Compound, Symmetry, Theory, Result
half-Heusler YPdSb, F-43m, "r2SCAN+rVV10, harmonic", vibrational entropy at 298 K by r2SCAN 112.5 J/(mol K); lowest phonon among the waves that double the cell (negative if imaginary) by r2SCAN 78 cm⁻¹; highest phonon at Γ without the LO shift by r2SCAN 178 cm⁻¹; mean phonon frequency by r2SCAN 135 cm⁻¹; zero-point energy by r2SCAN 25.0 meV per atom; ratio of the lowest phonon gap's upper edge to its lower (1 if there is no gap) by r2SCAN 1.13
hexagonal LiZnSb, P63mc, "r2SCAN, harmonic", "vibrational entropy at 298 K by r2SCAN 109.2 J/(mol K); lowest phonon among the waves that double the cell (negative if imaginary) by r2SCAN 23 cm⁻¹; highest phonon at Γ without the LO shift by r2SCAN 262 cm⁻¹; mean phonon frequency by r2SCAN 152 cm⁻¹; zero-point energy by r2SCAN 28.2 meV per atom; most imaginary phonon (negative, or 0 if there is none) by r2SCAN 0 cm⁻¹"